First-principles data

GaAlAu4Ba2Ge2 (No. 21) | MS-PBEl (remark: doubtful: it includes the strain energy of another functional's geometry) | ΔE_mix vs. I-4m2 BaAu2GaGe and I-4m2 BaAu2AlGe -0.534 meV per atom